Simulation summary

Calculations on As2BGa [#160] (under biaxial strain of -1.5% in the (0001) plane) with PBEsol (remark: doubtful: the gap is so narrow that the bands may be crossed or inverted) yield a computed smallest direct gap of 0.457 eV.

In experiments on Bi2S3 (Pnma), the smallest direct gap is 1.7 eV (electrodeposited film). With HSE06, we obtain for bismuth sulphide [#164] a computed least direct gap of 1.42 eV.